When monoclinic AgCrHfS4 (P2) is calculated with r2SCAN, the unit cell volume (Z = 2) is 287.3 Å³.